Calculated properties

SnNbVS6 (Cm)
functional: PBE+D3(BJ)
cell volume: 346.4 Å³
number of atoms in the cell: 18

Ta2Nb2SiN2 (F222)
functional: PBEsol
cell volume: 384.1 Å³
number of formula units Z: 4
volume per atom: 13.72 Å³

Fe2B (iron hemiboride) (C2/m)
functional: r²SCAN
cell volume (12 atoms): 111.7 Å³

SrHfSbBi (R3m)
functional: PBEsol
cell volume (hexagonal axes, Z = 3): 357.3 Å³

VPtS4 (C2/m)
functional: r2SCAN+D3(BJ)
cell volume: 436.8 Å³
number of formula units Z: 4

Pb2MgTeO6 (Fm-3m)
functional: r2SCANh
cell volume (Z = 4): 504.4 Å³

Zr2PdAs3 (P-4m2)
functional: PET-MAD-S 1.6 (machine-learned potential)
cell volume: 114.2 Å³
number of atoms in the cell: 6
volume per atom: 19.04 Å³

Ta6Co16GeSi6 (Fm-3m)
functional: PBE
cell volume: 1400 Å³
number of formula units Z: 4

UCd2P2O10 (C2/m)
functional: PBEsol
cell volume (30 atoms): 428.7 Å³
volume per atom: 14.29 Å³

CaZnGe2O6 (R-3)
functional: r²SCAN
cell volume (hexagonal axes, Z = 3): 370.9 Å³

Ag2RhAu (Cmmm)
functional: r²SCAN
cell volume: 131.7 Å³
number of formula units Z: 2
volume per atom: 16.46 Å³

Ni4AlSi3 (R3)
functional: r²SCAN
cell volume (hexagonal axes, 24 atoms): 270.0 Å³

BiI2Br (Pnma)
functional: r2SCAN+D4
cell volume (16 atoms): 663.8 Å³

NbV2W9 (Immm)
functional: PET-OMAD-S (machine-learned potential)
cell volume (Z = 2): 369.5 Å³

TaMo3 (Fm-3m)
functional: rev-vdW-DF2
cell volume: 257.5 Å³
number of atoms in the cell: 16

BePb3S3Se (Pmmm)
functional: PBEsol
cell volume (Z = 1): 186.2 Å³
volume per atom: 23.28 Å³

Pb2CdSnS4 (R-3m)
functional: BEEF-vdW
cell volume (hexagonal axes): 612.9 Å³
number of formula units Z: 3

Y3Sc2GaN6 (Cm)
functional: PET-MAD-S 1.6 (machine-learned potential)
cell volume: 307.0 Å³
number of formula units Z: 2
volume per atom: 12.79 Å³

TaSbS5 (I4mm)
functional: r²SCAN
cell volume: 479.1 Å³
number of formula units Z: 2

SrS2 (strontium disulfide) (Immm)
functional: PBEsol
cell volume: 152.9 Å³
number of formula units Z: 2

ErSnO (P4/nmm)
functional: r²SCAN
cell volume: 119.3 Å³
number of formula units Z: 2

BaPd2Zn (R-3m)
functional: SevenNet-l3i5 (machine-learned potential)
cell volume (hexagonal axes, Z = 3): 293.1 Å³

TaNi2Si2 (Fmmm)
functional: MS0
cell volume: 250.4 Å³
number of atoms in the cell: 20
volume per atom: 12.52 Å³

Ti5Nb (Pmm2)
functional: PET-OMAD-S (machine-learned potential)
cell volume: 100.1 Å³
number of formula units Z: 1